Calculated properties

Co2 Mo1 Rh3 [P-6m2, No. 187] by PBEsol => net magnetic moment μ 0.7 μB/atom
HgIn4P4S [R3m], Hg vacancy, in the growth that favours it most by r2SCAN+rVV10 with HSE06 band edges => formation energy with the Fermi level at midgap 2.10 eV
Br5 K4 Tl1 [Immm, No. 71] by r2SCAN+rVV10 => electron effective mass m* 0.53 m0
B1 ScN, temperature: 300, bands: hse06, carriers: holes, doping: 19 by AMSET without the carriers' screening of phonons (r2SCAN's bands fitted to HSE06's, with spin-orbit coupling) => μ_h (AMSET, 300 K) 384 cm2/V·s, hole mobility μ_h at 300 K along the second-highest-mobility axis (AMSET) 384 cm2/V·s, polar optical phonon (POP) fraction of intrinsic hole scattering at 300 K 93 %, Fröhlich scattering rate for holes in the pristine material at 300 K 9.4 per ps, μ_p from AMSET at 300 K and 10¹⁹ holes/cm³ 242 cm2/V·s, p-type conductivity at p = 10¹⁹ cm⁻³ and 300 K (AMSET) 387 S/cm
ScTi3B6 [Amm2] by r2SCAN => shear modulus μ 218 GPa, Young's modulus (Y) 493 GPa
Ca2 Ir1 N2 Rh1 [Pmmm, No. 47] by vdW-DF => theoretical band gap E_g 0.0 eV
Au6 In1 Y1 [C2/m, No. 12] by r2SCAN => partial DOS of Y 4d states at E_F per eV and Y atom 0.63, partial DOS of Au 5d states at E_F per eV and Au atom 0.075, partial DOS of In 5s states at E_F per eV and In atom 0.12, partial DOS of In 5p states at E_F per eV and In atom 0.44
Ca3Ni2In3 [C2/m] by r2SCAN => V_zz(Ni) 3.61 ×10²¹ V/m², EFG asymmetry (Ni) 0.11, Ni NQCC (absolute value) 14.2 MHz, position of the highest-frequency peak in the nickel NQR spectrum 7.09 MHz
Ba3Y2O5F2 [I4/mmm] by AFQMC on cohesion (against r2SCAN) => cohesive energy correction ΔE_coh from AFQMC -0.04 eV atom⁻¹
CaYCuSe2S [Cmcm], holes by HSE06 + SOC => Seebeck coefficient α for a doping density of 1e+18/cm³ at 600 K 571 uV/K, Seebeck coefficient α for a doping density of 1e+19/cm³ at 600 K 376 uV/K, Seebeck coefficient α for a doping density of 1e+20/cm³ at 600 K 202 uV/K, Seebeck coefficient α for a doping density of 1e+21/cm³ at 600 K 90 uV/K
As1 Bi1 In1 La1 [P2_1/m, No. 11], (11-2)-oriented surface by r2SCAN+rVV10 => work function φ 3.8 eV
Ag2 Br6 Cs1 Tl1 [R3, No. 146] by r2SCAN+rVV10 shifted to the HSE06 gap => long-wavelength limit of the optical refractive index n_∞ 2.25, electronic dielectric constant 5.08, real part of the complex refractive index at 589 nm 2.34, birefringence in the long-wavelength limit 0.013, birefringence at 589 nm 0.196, absorption threshold for vertical transitions at α = 1 μm⁻¹ 1.33 eV
C30H24O4P2 [P-1, No. 2] by r2SCAN+rVV10 => number of 2p electrons per carbon atom in filled states 2.9, occupied C 2p band centre relative to the VBM -4.15 eV, number of 1s electrons per hydrogen atom in filled states 0.7, occupied H 1s band centre relative to the VBM -5.25 eV, number of 3p electrons per phosphorus atom in filled states 1.6, occupied P 3p band centre relative to the VBM -5.54 eV
O9 V4 [Cmmm, No. 65] by r2SCAN+U => E_above_hull 77 meV per atom, mass density 3.54 g/cc; vs experimental value: O9 V4 (orthorhombic, Pnma): density = 3.77 g/cm³ (X-ray density)
EuCu6P2 [P4/mmm] by r2SCAN => reflectance at 450 nm 38 %, reflectance at 550 nm 49 %, reflectance at 633 nm 51 %, reflectance at 650 nm 52 %
SrZn2Al2 [I4/mmm], (100) surface, 4.2 Å film by TM (remark: doubtful: it includes the strain energy of another functional's geometry) => specific surface energy 1.2 J/m2